Formula; Symmetry; Functional; Result
Tl3Tm3NpS8; #166; r²SCAN+rVV10; magnitude of the Np spin magnetic moment with spin-orbit coupling, excluding 4f moments 2.80 Bohr magnetons
Cu2MnO5; #12; r²SCAN+U; "avg. Bader vol. (Cu) 10.0 Å³; avg. Bader vol. (Mn) 7.5 Å³; avg. Bader vol. (O) 14.5 Å³"
cubic CsF(100) on orthorhombic SrN6(001); -; r²SCAN+rVV10; "separation work 0.277 J m-2; shortest film–substrate distance 2.34 Å; interface dipole barrier -1.50 eV"
SrScAs; #139; r²SCAN+rVV10; "reflectivity at 450 nm 35 %; reflectivity at 550 nm 29 %; reflectivity at 633 nm 21 %; reflectivity at 650 nm 21 %"